First-principles data

Calculations on a (130) slab of Y₂CoSn₆ [Cmmm] (no spin) with DFT (r2SCAN) yield a surface energy of 0.87 J/m².
Calculations on a Li-for-Cd substitution in ordered CdSiAs₀.₅P₁.₅ [C2] (in the growth that favours it most) with r2SCAN with HSE06 band edges yield a formation energy (E_F = E_g/2) of 0.21 eV.
Calculations on Mn diffusing interstitially in rutile tin(IV) oxide [P4₂/mnm] (q = +2, unpaired electrons: 5) with DFT (r2SCAN) yield a migration barrier along [0 0 1] of 0.19 eV and an upper-bound migration barrier for 3D percolation of 1.74 eV.
Calculations on HfAgZn2 [Fm-3m] with PET-OMat-S (machine-learned potential) (remark: without LO-TO splitting) yield a top zone-centre optical mode of 175 cm^-1.
Calculations on Ag₁₄AuZn [Amm2] with DFT (r2SCAN) yield a maximum ρλ over the transport axes of 14.1 ×10⁻¹⁶ Ω m².
With r2SCAN+rVV10, we obtain for P21/c Pd7Se2(001) on Im-3m W(110) a work of separation (WoS) of 3.82 J/m², a d_min (film–substrate) of 2.55 Å and a CPD of -0.0206 eV.
With PBEsol+DMFT, we obtain for TaMoCN [R3m] (on the lattice of TaNbCN) a highest long-lived on-site d-electron moment in the paramagnetic (PM) phase of 0.125 μB, a largest unscreened (instantaneous) d-shell local moment of 1.740 μB and a quasiparticle mass enhancement 1/Z of 1.123.
With r2SCAN+U, we obtain for K₄CdPu₃O₁₂ [Im3̄m] an energy above the convex hull of 20 meV/atom and a ρ_calc of 6.49 g/cm³.
With DFT (r2SCAN), we obtain for Au2InSn [Cm] an atomic volume of 23.1 Å3/atom.
Calculations on a (111) slab of LaPt₂GaSi [P4/nmm] with DFT (r2SCAN) yield a work function φ of 3.78 eV.
With DFT (r2SCAN), we obtain for Ho₃(SeO₃)₄F [P6₃mc] (remark: has imaginary modes) a maximum phonon wavenumber of 895 cm^-1 and a highest LO phonon frequency at Γ of 895 cm^-1.
Calculations on K3NiBrF6 [P4/mbm] with r2SCAN+U yield a 2p-projected electron count per F site in the occupied bands of 5.6 and a mean energy of the filled fluorine 2p states measured from the valence band edge of -2.87 eV.
With GW (G0W0@PBEsol), we obtain for K2CdGeTe4 [I-42m] a calculated min. direct gap of 1.671 eV.
Calculations on Ba3Sc2O5S [P4/mmm] with DFT (r2SCAN) yield a B/G ratio of 2.12, a longitudinal sound velocity v_L of 5.27 km/s, a v_t of 2.84 km/s, a v_m of 3.17 km/s, a θ_D of 361 K and a minimum lattice thermal conductivity κ_min of 0.89 W/m·K.
Calculations on Ca₃IrN₃ [P6₃/m] with DFT (r2SCAN) yield a compression modulus of 92 GPa.
Calculations on ordered Al₀.₂₅In₀.₅Ga₀.₂₅OF [Cm] with DFT (r2SCAN) yield a Θ_D (elastic) of 353.7 K.
Calculations on KBaWN₃ [Cmce] with hybrid DFT (HSE06) yield a magnetization M of 0.00 μ_B/atom.
Calculations on K₅BiO₅ [C2/c] with DFT (r2SCAN) yield a first-neighbor distance r(Bi–O) of 2.08 Å and a first-neighbor distance r(K–O) of 2.59 Å.
With DFT (r2SCAN), we obtain for Cu₃GeSe₄ [I4̄2m] a modulus of rigidity of 26.3 GPa, a Young's modulus of elasticity of 70.3 GPa, a negative ratio of transverse to axial strain of 0.34, a ρ_calc of 5.70 g/cm³, a B of 72.0 GPa and a universal elastic anisotropy index of 0.93.
Calculations on Sr on Hf's site next to W on Hf's site in HfZrO4 [Pc] (an ordered alloy) with PBE0 (remark: the host may rearrange around Sr_Hf–W_Hf(+3); the host may rearrange around Sr_Hf–W_Hf(+2)) yield a (+3/+2) charge transition level above the VBM of 0.81 eV.
Calculations on a Nb-for-Si substitution in silicon diphosphate [P6₃/m] with r2SCAN with HSE06 band edges (remark: further charges may be stable) yield a (0/-1) charge transition level above the VBM of 5.60 eV and a (0/-1) charge transition level below the CBM of 2.59 eV.
Calculations on La₂CuSb₄ [P4̄m2] with r2SCAN+rVV10 yield a mean Bader basin volume V_Bader of La of 22.8 Å3, a mean Bader basin volume V_Bader of Cu of 15.5 Å3 and a mean Bader basin volume V_Bader of Sb of 33.0 Å3.
Calculations on CaW2O2(PO4)2 [Fddd] with r2SCAN+U yield an avg. Bader charge (Ca) of 1.70 e, an avg. Bader charge (W) of 2.52 e, an avg. Bader charge (P) of 3.88 e and an avg. Bader charge (O) of -1.45 e.
With DFT (r2SCAN), we obtain for CuNbF₆ [Fm3̄m] a hydrostatic pressure coefficient of the energy gap of -42.1 meV/GPa, a calculated bandgap volume deformation potential α_V of 2.12 eV, a calculated a_V (lowest direct gap) of 2.12 eV and a B of 50.3 GPa.